{"formula": "Cs2HgMnCl6", "sg": "No. 225", "xc": "r²SCAN+U", "largest atomic moment [μB]": 4.47, "magnetisation [T]": 0.00, "lead of parallel spins over the best other order [meV per magnetic atom]": -20}
{"formula": "Li2Co3O6", "sg": "No. 12", "xc": "r²SCAN+U", "largest atomic moment [μB]": 1.03, "magnetisation [T]": 0.00, "lead of parallel spins over the best other order [meV per magnetic atom]": -5}
{"formula": "SrLaV2O6", "sg": "I-4", "xc": "r²SCAN+U+rVV10", "largest atomic moment [μB]": 1.32, "magnetisation [T]": 0.00, "lead of parallel spins over the best other order [meV per magnetic atom]": -6}
{"formula": "SrV8O20", "sg": "No. 3", "xc": "r²SCAN+U", "largest atomic moment [μB]": 0.62, "magnetisation [T]": 0.00, "lead of parallel spins over the best other order [meV per magnetic atom]": -10}
{"formula": "La2Ni15Rh2", "sg": "No. 166", "xc": "DFT-r2SCAN", "largest atomic moment [μB]": 0.67, "magnetisation [T]": 0.45, "size of the spin polarisation at Fermi level [%]": 64, "lead of parallel spins over the best other order [meV per magnetic atom]": 39}
{"formula": "YFeCo4", "sg": "No. 187", "xc": "DFT-r2SCAN", "largest atomic moment [μB]": 2.87, "magnetisation [T]": 1.25, "size of the spin polarisation at Fermi level [%]": 53, "lead of parallel spins over the best other order [meV per magnetic atom]": 104}
{"formula": "LiTlPdF6", "sg": "No. 148", "xc": "DFT-r2SCAN", "largest atomic moment [μB]": 1.44, "magnetisation [T]": 0.00, "lead of parallel spins over the best other order [meV per magnetic atom]": -9}
{"formula": "Bi2MnFeO6", "sg": "No. 7", "xc": "r²SCAN+U", "largest atomic moment [μB]": 3.85, "magnetisation [T]": 0.00, "lead of parallel spins over the best other order [meV per magnetic atom]": -96}
{"formula": "Ti3CuC2 MAX phase", "xc": "DFT-r2SCAN", "remark": "the magnetic order is undecided", "largest atomic moment [μB]": 0.10, "magnetisation [T]": 0.10, "size of the spin polarisation at Fermi level [%]": 35, "lead of parallel spins over the best other order [meV per magnetic atom]": 3}
{"formula": "BiMnTaO6", "sg": "No. 149", "xc": "DFT-r2SCAN", "largest atomic moment [μB]": 2.51, "magnetisation [T]": 0.00, "lead of parallel spins over the best other order [meV per magnetic atom]": -4}
{"formula": "Na6CuPt2O6", "sg": "No. 71", "xc": "DFT-r2SCAN", "remark": "the magnetic order is undecided", "largest atomic moment [μB]": 0.60, "magnetisation [T]": 0.06, "lead of parallel spins over the best other order [meV per magnetic atom]": 0.0}
{"formula": "Eu2Ge", "sg": "No. 62", "xc": "DFT-PBE", "largest atomic moment [μB]": 6.84, "magnetisation [T]": 1.82, "size of the spin polarisation at Fermi level [%]": 99, "lead of parallel spins over the best other order [meV per magnetic atom]": 23}
{"formula": "Ba2LaReO6", "sg": "I4/m", "xc": "DFT-HSE06", "largest atomic moment [μB]": 0.90, "magnetisation [T]": 0.00, "lead of parallel spins over the best other order [meV per magnetic atom]": -55}
{"formula": "CrVO4-type TiPO4", "sg": "No. 63", "xc": "r²SCAN+U", "largest atomic moment [μB]": 0.70, "magnetisation [T]": 0.00, "lead of parallel spins over the best other order [meV per magnetic atom]": -20}
{"formula": "K2Mn7S8", "sg": "No. 5", "xc": "DFT-r2SCAN", "largest atomic moment [μB]": 4.00, "magnetisation [T]": 0.13}
{"formula": "Cs2AgWCl6", "sg": "Fm-3m", "xc": "r²SCAN+rVV10", "largest atomic moment [μB]": 1.80, "magnetisation [T]": 0.00, "lead of parallel spins over the best other order [meV per magnetic atom]": -5.2}
{"formula": "Fe2Cr2O5F3", "sg": "No. 38", "xc": "r²SCAN+U", "largest atomic moment [μB]": 3.90, "magnetisation [T]": 0.46, "size of the spin polarisation at Fermi level [%]": 100, "lead of parallel spins over the best other order [meV per magnetic atom]": -109}
{"formula": "Fe3O4", "sg": "No. 12", "xc": "r²SCAN+U", "largest atomic moment [μB]": 3.89, "magnetisation [T]": 0.93, "lead of parallel spins over the best other order [meV per magnetic atom]": -108, "experiment": "Fe3O4 (Fd-3m): ordered moment = 3.6 μB (single crystal, for Fe, 298 K, B (octahedral) site, possibly 1.2% Ti, room temperature uncertain); Fe3O4 (magnetite, Fd-3m): saturation magnetisation = 0.603 T (298 K)"}
{"formula": "Lu2PuB2", "sg": "No. 187", "xc": "DFT-PBE", "largest atomic moment [μB]": 5.17, "magnetisation [T]": 0.00, "size of the spin polarisation at Fermi level [%]": 0.0, "lead of parallel spins over the best other order [meV per magnetic atom]": -56}
{"formula": "RbRuTeO6", "sg": "Imma", "xc": "DFT-r2SCAN", "largest atomic moment [μB]": 1.36, "magnetisation [T]": 0.00, "lead of parallel spins over the best other order [meV per magnetic atom]": -83}
{"formula": "K2VF6", "sg": "No. 139", "xc": "DFT-r2SCAN", "remark": "the magnetic order is undecided", "largest atomic moment [μB]": 0.76, "magnetisation [T]": 0.09, "lead of parallel spins over the best other order [meV per magnetic atom]": 0.0}
{"formula": "gamma-MnS", "xc": "DFT-r2SCAN", "largest atomic moment [μB]": 4.14, "magnetisation [T]": 0.00, "lead of parallel spins over the best other order [meV per magnetic atom]": -174, "experiment": "ordered moment = 5 μB (wurtzite, for Mn)"}
{"formula": "Na5Ni2O7", "sg": "No. 12", "xc": "r²SCAN+U", "remark": "the magnetic order is undecided", "largest atomic moment [μB]": 0.80, "magnetisation [T]": 0.06, "size of the spin polarisation at Fermi level [%]": 80, "lead of parallel spins over the best other order [meV per magnetic atom]": 1}
{"formula": "Pr2FeIrO6", "sg": "No. 14", "xc": "DFT-r2SCAN", "remark": "4f moments left out", "largest atomic moment [μB]": 3.78, "magnetisation [T]": 0.00, "lead of parallel spins over the best other order [meV per magnetic atom]": -20}